First-principles data

Calculations on tetragonal lutetium nickel borocarbide (I4/mmm) (+1.5% strain applied along the [001] axis) with SCAN+rVV10 yield a mean atomic volume of 10.3 Å3/atom.
With DFT-r2SCAN, we obtain for Ba7In2P (C2/c) a magnetic moment of 0.09 Bohr magnetons per atom.
With DFT-r2SCAN, we obtain for tetragonal BeZnSn2As4 (I-42m) an average QTAIM atomic volume of Be of 2.8 Å3, an average QTAIM atomic volume of Zn of 16.1 Å3, an average QTAIM atomic volume of Sn of 24.3 Å3 and an average QTAIM atomic volume of As of 30.6 Å3.
Calculations on triclinic yttrium ultraphosphate (P1) with DFT-r2SCAN yield an E above hull of 13 meV/atom, a cohesive energy (E_coh) of 5.57 eV atom⁻¹ and a volumetric mass density of 3.05 g/cm^3.
Calculations on rhombohedral InGa4P5 (R3m) (+1% strain applied along the [0001] axis) with DFT-PBEsol (remark: doubtful) yield a relative permittivity εr (electronic contribution, averaged over directions) of 10.96 and a long-wavelength index of refraction (isotropic average) of 3.311.
With DFT-r2SCAN, we obtain for hexagonal TiZn3 (P63/mmc) a density of states within about 0.2 eV of the Fermi energy of 0.459 states/eV per atom.
With r²SCAN+rVV10, we obtain for monoclinic Ba4TeI4 (C2/m) an interband ε2 at 0.5 eV of 8.1, an interband ε2 at 0.75 eV of 8.5, an interband ε2 at 1 eV of 7.5, an interband ε2 at 1.25 eV of 2.3, an interband ε2 at 1.5 eV of 1.2 and an interband ε2 at 2 eV of 0.55.
Calculations on the tetragonal Co5Pt4 (110) surface (I4/mmm) with DFT-r2SCAN yield a surface energy per unit area of 1.86 J/m^2.
With DFT-r2SCAN, we obtain for the monoclinic Eu2Os3B5 (100) surface (C2) (Eu termination above B) an on-site magnetic moment μ of the outermost Eu atoms of 6.72 μB.
With r²SCAN with HSE06 band edges, we obtain for an O vacancy (VO) in monoclinic aluminum orthotantalate (C2/m) (Wyck. 4i, x/a = 0.14, y/b = 0, z/c = 0.03) (remark: further charges may be stable) an E_ZPL (hole capture, initial charge +1) of 3.87 eV, a lattice relaxation energy for hole capture by the +1 charge state of 1.67 eV, a mean energy of the phonons coupled to hole capture by a centre of charge +1 of 53 meV, a Huang–Rhys factor (lower bound) for hole capture in the +1 charge state of 31.7, a ΔEb (classical, nonradiative hole capture, q = +1) of 0.72 eV and a vertical emission energy for radiative hole capture by the +1 state of 2.20 eV.
Calculations on LN-type zinc metatitanate with HSE06+BSE yield an Eb (lowest direct exciton) of 0.496 eV and a refractive index at 589 nm including excitonic effects of 2.461.
With DFT-r2SCAN, we obtain for rhombohedral Ag4InF8 (R-3m) an occupation n_2p per F atom of 5.6 and an occupied F 2p band centre relative to EF of -4.14 eV.
With DFT-r2SCAN, we obtain for Ta2Co2Au (P4/mbm) a modulus of the Co atomic spin moment with SO coupling of 0.93 μB.
Calculations on monoclinic Yb2Cr2C3 (C2/m) with DFT-r2SCAN yield a bulk modulus of 127 GPa.
With r²SCAN shifted to the HSE06 gap with spin–orbit coupling, we obtain for trigonal BiAlV2O8 (P-3m1) a static index of refraction (electronic only) of 2.14, an electronic dielectric constant of 4.59, an index of refraction at 589 nm of 2.23, an optical birefringence (λ → ∞) of 0.085, a birefringence at 589 nm of 0.070 and an Abbe number (νd) of 18.
Calculations on orthorhombic MgPd2Sn2 (Pmmn) with DFT-r2SCAN yield a formation energy of -0.55 eV atom⁻¹.